[DFT (r2SCAN)] amorphous Al59Ti29Zr12 oxide (remark: a learned potential made the glass): static dielectric constant = 15.0
[DFT (r2SCAN)] amorphous Zr61Ta39 oxide (remark: a learned potential made the glass): static dielectric constant = 22.282